First-principles data

Compound, Symmetry, Theory, Energy above hull (E_hull) [meV atom⁻¹], Atomization energy per atom [eV atom⁻¹], Density of states at the Fermi level [per eV per atom], γ_bare [mJ/(mol K²)], ρ_calc [g/cc], Formation energy with SOC [eV atom⁻¹]
trigonal Ba3YIr2O9, P-3m1, r2SCAN, 18, 5.69, 0.21, 7.5, 8.13, -2.370
tetragonal La2Ir3PtGa4, P-4m2, r2SCAN, 29, 5.50, 0.50, 11.9, 11.61, -0.858